## Ca2AgSb (space group P4/mmm)
r²SCAN+rVV10 results
closest Ca–Ag contact distance: 3.25 Å
closest Ca–Sb contact distance: 3.25 Å

## Bi<sub>2</sub>MgBa<sub>2</sub> (space group Cmc2<sub>1</sub>, orthorhombic)
r²SCAN+rVV10 results
closest Mg–Bi contact distance: 2.95 Å
closest Ba–Bi contact distance: 3.44 Å